First-principles data

arsenic trioxide (space group Cc, monoclinic) by G0W0 with the Bethe-Salpeter equation (from r2SCAN) → lowest G₀W₀-BSE excitation energy at Q = 0 5.47 eV, theoretical electron–hole binding energy counted in the optical gap E_opt 0.96 eV